Within DFT (r2SCAN), K₃Ag₂AuAs₂ (space group P1, triclinic) is found to have a V/N of 27.6 A^3/atom.
Sn8CSi (space group I-4) was studied in r2SCAN+SOC, where its V/N equals 28.8 A^3/atom.